Computed values

[r²SCAN] TlCu2MnS4 in #121: field gradient Vzz (Tl) = 0.07 ×10²¹ V/m², field gradient's asymmetry (Tl) = 0.00, field gradient Vzz (Cu) = -0.65 ×10²¹ V/m², field gradient's asymmetry (Cu) = 0.00, quadrupole coupling size (Cu) = 3.48 MHz, highest NQR line (Cu) = 1.74 MHz
[r2SCAN+U] CaMoSiO5 in #15: field gradient Vzz (Ca) = 5.61 ×10²¹ V/m², field gradient's asymmetry (Ca) = 0.43, quadrupole coupling size (Ca) = 5.53 MHz, highest NQR line (Ca) = 1.16 MHz, field gradient Vzz (Mo) = 12.7 ×10²¹ V/m², field gradient's asymmetry (Mo) = 0.56
[r²SCAN] PtRhSbO6 in #163: field gradient Vzz (Rh) = -3.52 ×10²¹ V/m², field gradient's asymmetry (Rh) = 0.00, field gradient Vzz (Sb) = 5.79 ×10²¹ V/m², field gradient's asymmetry (Sb) = 0.00, quadrupole coupling size (Sb) = 76.1 MHz, highest NQR line (Sb) = 22.8 MHz
[r2SCAN+rVV10] Ba2PbB2S6 in #12: field gradient Vzz (B) = 2.37 ×10²¹ V/m², field gradient's asymmetry (B) = 0.06, quadrupole coupling size (B) = 2.33 MHz, highest NQR line (B) = 1.16 MHz